First-principles data

r²SCAN run on zinc-blende GeSi, interstitial lithium finished: volume that one added Li atom takes up = 4.6 Å³, change of the cell's net moment with one Li atom added = 0.00 μB